{"formula": "CsRb4K3I8", "sg": "R-3m", "xc": "r²SCAN+rVV10", "vibrational free energy (50 K) [meV/atom]": 9, "vibrational free energy (100 K) [meV/atom]": -3, "vibrational free energy (200 K) [meV/atom]": -43, "vibrational free energy (298 K) [meV/atom]": -96, "vibrational free energy (600 K) [meV/atom]": -302, "vibrational free energy (1000 K) [meV/atom]": -635}
{"formula": "RaUS3", "sg": "Pnma", "xc": "r²SCAN+rVV10", "sizes of spin moments (with spin-orbit coupling, U) [μB]": 1.74, "net spin moment (with spin-orbit coupling) [μB per formula unit]": 1.88}
{"formula": "Cs2Pt3USe6", "sg": "Fmmm", "xc": "HSE", "computed least direct gap [eV]": 1.82}
{"formula": "Ca3In4Ge2", "sg": "P-62m", "xc": "r²SCAN", "field gradient Vzz (Ca) [×10²¹ V/m²]": 1.22, "field gradient's asymmetry (Ca)": 0.34, "quadrupole coupling size (Ca) [MHz]": 1.20, "highest NQR line (Ca) [MHz]": 0.254, "field gradient Vzz (Ge) [×10²¹ V/m²]": -12.4, "field gradient's asymmetry (Ge)": 0.00}